DFT results

compound; space group; method; remark; total spin moment [μB per formula unit]
inverse spinel CuFe2O4; Imma; DFT-PBEsol; -; 0.81
Mn₆IrFeN₂; Fm3̄m; DFT-PBE; another spin order may be lower; 5.09
KTiSe₂; R3m; DFT-PBEsol; another spin order may be lower; 0.83
CuGeAsS; R3m; r²SCANh; -; 0.00
B2 HfCo; Pm3̄m; MS2; -; 1.0
Cs₂AgF₄; Cmce; DFT-r2SCAN; the magnetic order is undecided; 1.00
FeCoAs; P6̄2m; DFT-PBEsol; other calculations of this phase find no net moment; 2.15
Gd₂AlGe₆; C2/m; DFT-r2SCAN; -; 0.00
La6PdZn; I4/mmm; DFT-r2SCAN; -; 0.00
NdGd(BO₃)₂; P2₁/m; DFT-r2SCAN; "4f moments left out; the magnetic order is undecided"; 0.00
CsCu₃Se₂; C2/c; DFT-HSE06; -; 0.00
Co₄Ta₂O₉; P3̄c1; PBE+U; other calculations of this phase find no net moment; 12.0
NbFe₃Te₄; P4̄3m; DFT-HSE06; another spin order may be lower; 9.00
CoPd; P6̄m2; PBE+rVV10L; -; 2.25
YInTe2; R-3m; DFT-PBE; -; 0.00
La₄Ga₃; I4̄3d; DFT-r2SCAN; -; 0.00
La₆Mg₂₃; Fm3̄m; DFT-r2SCAN; -; 0.00
K2ZnCoH6; P-3m1; DFT-HSE06; another spin order may be lower; 1.0
CsPt₃In₂Ga₂; P4mm; r²SCAN+rVV10; -; 0.00
Ba₂Os₃IrB₄; P4̄m2; DFT-r2SCAN; the magnetic order is undecided; 0.00
Na2Ag2PuSe4; C2/m; DFT-r2SCAN; -; 0.00
BiSI; P3m1; r²SCAN+rVV10; -; 0.00
V2CoRh5; Pbam; DFT-r2SCAN; -; 0.00
BaAg₂VSe₂S₂; C2; DFT-r2SCAN; another spin order may be lower; 1.04
CdI2-type CoBr₂; -; r²SCAN0; in its own antiferromagnetic order; 0.00
FeCl₂; P2₁; rVV10; not the ground state; 0.00
half-Heusler LaPdBi; -; DFT-r2SCAN; -; 0.00
CaGa₆N₆; P3̄m1; r²SCANh; -; 0.00
Sc₄CoPd; C2/c; DFT-r2SCAN; -; 0.00
SiTe2O8; P2/c; DFT-HSE06; -; 0.00
AgBiP2Se6; P312; DFT-r2SCAN; -; 0.00
BaPdTeO₆; P312; r²SCAN+rVV10; -; 0.00